First-principles data

formula & method & remark & result \\
\hline
rhombohedral Al$_2$O$_3$(01$\bar{1}$2) with a ZnF$_2$(100) overlayer & r2SCAN+rVV10 & - & work of separation 2.07 J m-2; d$_{min}$ (film–substrate) 1.73 angstrom; interface dipole Δ 1.46 eV \\
Cu$_2$O(110) with an AgGaSe$_2$(101) overlayer & r2SCAN+rVV10 & - & work of separation 0.940 J m-2; d$_{min}$ (film–substrate) 2.22 angstrom; interface dipole Δ 0.137 eV \\
Rh$_2$O$_3$(100) with a Hf$_3$Ge(100) overlayer & r2SCAN+rVV10 & this method failed a lab check: work of separation & work of separation 5.83 J m-2 \\
Pa-3 PdSb2(100) on Fm-3m Cu(100) & r2SCAN+rVV10 & - & work of separation 1.90 J m-2; d$_{min}$ (film–substrate) 2.42 angstrom; contact potential difference Φ(PdSb$_2$) − Φ(Cu) 0.0932 eV \\
Ba$_2$ZrS$_4$(001) with a Si(100) overlayer & r2SCAN+rVV10 & - & work of separation 0.905 J m-2; d$_{min}$ (film–substrate) 2.18 angstrom; interface dipole Δ 1.74 eV \\
Fm-3m Au(111) on Fm-3m Cs2PtCl6(111), fit 2 & r2SCAN+rVV10 & this method failed a lab check: work of separation & work of separation 0.410 J m-2 \\
Mo(100) with an YB$_4$(001) overlayer & r2SCAN+rVV10 & - & work of separation 5.65 J m-2; d$_{min}$ (film–substrate) 2.17 angstrom; contact potential difference Φ(YB$_4$) − Φ(Mo) 0.74 eV \\
Pnma InSbS3(001) on P-3m1 ZrS2(0001) & r2SCAN+rVV10 & - & work of separation 0.21 J m-2; d$_{min}$ (film–substrate) 3.26 angstrom; interface dipole Δ -0.03 eV \\
P63/mmc NbSe2(0001) on Fm-3m Ag(111) & r2SCAN+rVV10 & - & work of separation 1.22 J m-2; d$_{min}$ (film–substrate) 2.64 angstrom; contact potential difference Φ(NbSe$_2$) − Φ(Ag) 1.30 eV \\
CuInSe$_2$(110) with a NdS$_2$(100) overlayer & r2SCAN+rVV10 & - & work of separation 0.687 J m-2; d$_{min}$ (film–substrate) 2.28 angstrom; interface dipole Δ -0.0775 eV \\
cubic ZrO$_2$(111) with an Ag$_2$F(01$\bar{1}$1) overlayer & r2SCAN+rVV10 & this method failed a lab check: work of separation & work of separation 1.16 J m-2 \\
MgGeO$_3$(110) with an AlTi$_4$N$_3$(0001) overlayer & r2SCAN+rVV10 & this method failed a lab check: work of separation & work of separation 3.14 J m-2 \\